Computed values

With a dielectric-dependent hybrid with spin–orbit coupling, we obtain for the interface of La0.5Y0.5ScO3 with K0.5Na0.5TaO3, strained to La0.5Y0.5ScO3 (001) a VBO (La0.5Y0.5ScO3 relative to K0.5Na0.5TaO3) of 0.011 eV, a calculated band gap of La0.5Y0.5ScO3 of 6.313 eV and a calculated band gap of K0.5Na0.5TaO3 of 3.844 eV.
With a dielectric-dependent hybrid with spin–orbit coupling, we obtain for the interface of Ba0.5Sr0.5Sn0.5Ti0.5O3 with KTaO3, strained to KTaO3 (001) a VBO (Ba0.5Sr0.5Sn0.5Ti0.5O3 relative to KTaO3) of -0.012 eV, a calculated band gap of Ba0.5Sr0.5Sn0.5Ti0.5O3 of 5.162 eV and a calculated band gap of KTaO3 of 3.775 eV.
With a dielectric-dependent hybrid with spin–orbit coupling, we obtain for the interface of KTa0.5Sb0.5O3 with KTa0.5Nb0.5O3, strained to SrTiO3 (001) a VBO (KTa0.5Sb0.5O3 relative to KTa0.5Nb0.5O3) of -0.483 eV, a calculated band gap of KTa0.5Sb0.5O3 of 5.484 eV and a calculated band gap of KTa0.5Nb0.5O3 of 3.378 eV.
Calculations on Ca0.5Pb0.5Zr0.75Sn0.25O3/SrSnO3 on BaSnO3(001) with a dielectric-dependent hybrid with spin–orbit coupling yield a VBO (Ca0.5Pb0.5Zr0.75Sn0.25O3 relative to SrSnO3) of 1.39 eV, a calculated band gap of Ca0.5Pb0.5Zr0.75Sn0.25O3 of 4.45 eV and a calculated band gap of SrSnO3 of 3.93 eV.
Calculations on the interface of BiScO3 with KTaO3, strained to KTaO3 (001) with a dielectric-dependent hybrid with spin–orbit coupling yield a VBO (BiScO3 relative to KTaO3) of 0.837 eV, a calculated band gap of BiScO3 of 3.525 eV and a calculated band gap of KTaO3 of 3.775 eV.
With HSE06 with spin–orbit coupling, we obtain for the interface of GaPSb (Sb content 68.75%) with InGaAs (In content 37.5%), strained to InP (110) a VBO (GaP0.3125Sb0.6875 relative to In0.375Ga0.625As) of 0.430 eV and a calculated band gap of In0.375Ga0.625As of 0.575 eV.
Calculations on the interface of BaZrO3 with SrSnO3, strained to BaSnO3 (001) with a dielectric-dependent hybrid with spin–orbit coupling yield a VBO (BaZrO3 relative to SrSnO3) of 0.217 eV, a calculated band gap of BaZrO3 of 5.264 eV and a calculated band gap of SrSnO3 of 3.928 eV.
With a dielectric-dependent hybrid with spin–orbit coupling, we obtain for the interface of PbHf0.25Ti0.75O3 with NaNbO3, strained to NaNbO3 (001) a VBO (PbHf0.25Ti0.75O3 relative to NaNbO3) of 1.313 eV, a calculated band gap of PbHf0.25Ti0.75O3 of 2.401 eV and a calculated band gap of NaNbO3 of 3.531 eV.
With HSE06 with spin–orbit coupling, we obtain for GaAs0.3125P0.5625Sb0.125/ZnSe on Ge(110) a VBO (GaAs0.3125P0.5625Sb0.125 relative to ZnSe) of 0.916 eV, a calculated band gap of GaAs0.3125P0.5625Sb0.125 of 1.558 eV and a calculated band gap of ZnSe of 2.319 eV.
With HSE06 with spin–orbit coupling, we obtain for the interface of In0.1875Al0.375Ga0.4375As with In0.1875Al0.5625Ga0.25As0.875Sb0.125, strained to In0.3125Al0.6875As (110) a VBO (In0.1875Al0.375Ga0.4375As relative to In0.1875Al0.5625Ga0.25As0.875Sb0.125) of -0.079 eV, a calculated band gap of In0.1875Al0.375Ga0.4375As of 1.368 eV and a calculated band gap of In0.1875Al0.5625Ga0.25As0.875Sb0.125 of 1.465 eV.
Calculations on PbTiO3/K0.5Ag0.5NbO3 on K0.5Ag0.5NbO3(001) with a dielectric-dependent hybrid with spin–orbit coupling yield a VBO (PbTiO3 relative to K0.5Ag0.5NbO3) of 0.759 eV, a calculated band gap of PbTiO3 of 2.422 eV and a calculated band gap of K0.5Ag0.5NbO3 of 2.731 eV.
With a dielectric-dependent hybrid with spin–orbit coupling, we obtain for the interface of CaSnO3 with SrHfO3, strained to KTaO3 (001) a VBO (CaSnO3 relative to SrHfO3) of -0.307 eV, a calculated band gap of CaSnO3 of 4.827 eV and a calculated band gap of SrHfO3 of 6.313 eV.
Calculations on β-Al0.5In0.25Ga1.25O3/β-Al0.75Ga1.25O3 on β-Al0.5In0.25Ga1.25O3(−201) with a dielectric-dependent hybrid with spin–orbit coupling (remark: this method failed a lab check: barrier for holes) yield a VBO (β-Al0.5In0.25Ga1.25O3 relative to β-Al0.75Ga1.25O3) of 0.248 eV.
Calculations on K0.5Ag0.5SbO3/KTa0.25Nb0.75O3 on K0.5Ag0.5SbO3(001) with a dielectric-dependent hybrid with spin–orbit coupling yield a VBO (K0.5Ag0.5SbO3 relative to KTa0.25Nb0.75O3) of 0.495 eV, a calculated band gap of K0.5Ag0.5SbO3 of 1.126 eV and a calculated band gap of KTa0.25Nb0.75O3 of 3.087 eV.
With a dielectric-dependent hybrid with spin–orbit coupling, we obtain for the interface of Ba0.5Sr0.5TiO3 with LaScO3, strained to Ba0.5Sr0.5TiO3 (001) a VBO (Ba0.5Sr0.5TiO3 relative to LaScO3) of 0.218 eV, a calculated band gap of Ba0.5Sr0.5TiO3 of 3.286 eV and a calculated band gap of LaScO3 of 6.211 eV.
With HSE06 with spin–orbit coupling, we obtain for the interface of CdSeTe (Te content 62.5%) with InGaSb (In content 50%), strained to CdSe0.375Te0.625 (110) a VBO (CdSe0.375Te0.625 relative to In0.5Ga0.5Sb) of -0.930 eV, a calculated band gap of CdSe0.375Te0.625 of 1.142 eV and a calculated band gap of In0.5Ga0.5Sb of 0.118 eV.
With HSE06 with spin–orbit coupling, we obtain for the interface of Zn0.5625Mg0.4375S0.3125Se0.6875 with AlPSb (Sb content 31.25%), strained to AlP0.6875Sb0.3125 (110) a VBO (Zn0.5625Mg0.4375S0.3125Se0.6875 relative to AlP0.6875Sb0.3125) of -1.376 eV, a calculated band gap of Zn0.5625Mg0.4375S0.3125Se0.6875 of 2.971 eV and a calculated band gap of AlP0.6875Sb0.3125 of 1.468 eV.
With a dielectric-dependent hybrid with spin–orbit coupling, we obtain for the interface of β-(Al0.125Ga0.875)2O3 with β-Al0.25In0.25Ga1.5O3, strained to β-Al0.25In0.25Ga1.5O3 (−201) (remark: this method failed a lab check: barrier for holes) a VBO (β-(Al0.125Ga0.875)2O3 relative to β-Al0.25In0.25Ga1.5O3) of -0.097 eV.
Calculations on the interface of AlGaSb (Al content 37.5%) with ZnTe, strained to Al0.375Ga0.625Sb (110) with HSE06 with spin–orbit coupling yield a VBO (Al0.375Ga0.625Sb relative to ZnTe) of 0.644 eV, a calculated band gap of Al0.375Ga0.625Sb of 1.048 eV and a calculated band gap of ZnTe of 1.912 eV.
Calculations on the interface of GaAsP (P content 31.25%) with Hg0.1875Zn0.375Mg0.4375S0.4375Se0.5625, strained to GaAs (110) with HSE06 with spin–orbit coupling yield a VBO (GaAs0.6875P0.3125 relative to Hg0.1875Zn0.375Mg0.4375S0.4375Se0.5625) of 1.07 eV, a calculated band gap of GaAs0.6875P0.3125 of 1.50 eV and a calculated band gap of Hg0.1875Zn0.375Mg0.4375S0.4375Se0.5625 of 2.32 eV.
Calculations on the interface of Ge with AlGaAs (Al content 93.75%), strained to GaAs (110) with HSE06 with spin–orbit coupling yield a VBO (Ge relative to Al0.9375Ga0.0625As) of 1.21 eV, a calculated band gap of Ge of 0.711 eV and a calculated band gap of Al0.9375Ga0.0625As of 1.96 eV.
With a dielectric-dependent hybrid with spin–orbit coupling, we obtain for the interface of β-AlGaO3 with β-(Al0.625Ga0.375)2O3, strained to β-AlGaO3 (010) (remark: this method failed a lab check: barrier for holes) a VBO (β-AlGaO3 relative to β-(Al0.625Ga0.375)2O3) of 0.064 eV.
Calculations on the interface of Ge with InGaAs (In content 25%), strained to Ge (110) with HSE06 with spin–orbit coupling yield a VBO (Ge relative to In0.25Ga0.75As) of 0.430 eV, a calculated band gap of Ge of 0.716 eV and a calculated band gap of In0.25Ga0.75As of 0.977 eV.
With a dielectric-dependent hybrid with spin–orbit coupling, we obtain for Ba0.5Pb0.5Hf0.5Ti0.5O3/SrHf0.5Ti0.5O3 on KTaO3(001) a VBO (Ba0.5Pb0.5Hf0.5Ti0.5O3 relative to SrHf0.5Ti0.5O3) of 0.808 eV, a calculated band gap of Ba0.5Pb0.5Hf0.5Ti0.5O3 of 3.547 eV and a calculated band gap of SrHf0.5Ti0.5O3 of 4.735 eV.
Calculations on Ge/Hg0.4375Zn0.5625S0.875Se0.125 on GaAs(110) with HSE06 with spin–orbit coupling yield a VBO (Ge relative to Hg0.4375Zn0.5625S0.875Se0.125) of 1.506 eV, a calculated band gap of Ge of 0.711 eV and a calculated band gap of Hg0.4375Zn0.5625S0.875Se0.125 of 1.615 eV.
With a dielectric-dependent hybrid with spin–orbit coupling, we obtain for the interface of SrZrO3 with Ba0.5Sr0.5ZrO3, strained to SrZrO3 (001) a VBO (SrZrO3 relative to Ba0.5Sr0.5ZrO3) of -0.059 eV, a calculated band gap of SrZrO3 of 5.925 eV and a calculated band gap of Ba0.5Sr0.5ZrO3 of 5.488 eV.
Calculations on the interface of In0.3125Ga0.6875As0.3125Sb0.6875 with GaAsSb (Sb content 87.5%), strained to InAs (001) with HSE06 with spin–orbit coupling yield a VBO (In0.3125Ga0.6875As0.3125Sb0.6875 relative to GaAs0.125Sb0.875) of -0.0774 eV and a calculated band gap of GaAs0.125Sb0.875 of 0.487 eV.
With a dielectric-dependent hybrid with spin–orbit coupling, we obtain for the interface of SrHfO3 with La0.5Y0.5Sc0.5In0.5O3, strained to PrScO3 (001) a VBO (SrHfO3 relative to La0.5Y0.5Sc0.5In0.5O3) of -0.563 eV, a calculated band gap of SrHfO3 of 6.371 eV and a calculated band gap of La0.5Y0.5Sc0.5In0.5O3 of 6.348 eV.
With HSE06 with spin–orbit coupling, we obtain for the interface of Ge with Al0.875Ga0.125As0.6875P0.3125, strained to Ge (110) a VBO (Ge relative to Al0.875Ga0.125As0.6875P0.3125) of 1.283 eV, a calculated band gap of Ge of 0.716 eV and a calculated band gap of Al0.875Ga0.125As0.6875P0.3125 of 1.982 eV.
With HSE06 with spin–orbit coupling, we obtain for the interface of AlGaAs (Al content 37.5%) with ZnMgS (Zn content 37.5%), strained to Ge (110) a VBO (Al0.375Ga0.625As relative to Zn0.375Mg0.625S) of 2.014 eV, a calculated band gap of Al0.375Ga0.625As of 1.813 eV and a calculated band gap of Zn0.375Mg0.625S of 3.757 eV.
With a dielectric-dependent hybrid with spin–orbit coupling, we obtain for the interface of Sr0.5Pb0.5SnO3 with SrHf0.75Ti0.25O3, strained to K0.5Ag0.5Ta0.5Nb0.5O3 (001) a VBO (Sr0.5Pb0.5SnO3 relative to SrHf0.75Ti0.25O3) of 0.720 eV, a calculated band gap of Sr0.5Pb0.5SnO3 of 3.39 eV and a calculated band gap of SrHf0.75Ti0.25O3 of 4.96 eV.
With HSE06 with spin–orbit coupling, we obtain for the interface of GaAs with GaPSb (Sb content 31.25%), strained to GaAs (001) a VBO (GaAs relative to GaP0.6875Sb0.3125) of -0.169 eV, a calculated band gap of GaAs of 1.304 eV and a calculated band gap of GaP0.6875Sb0.3125 of 1.456 eV.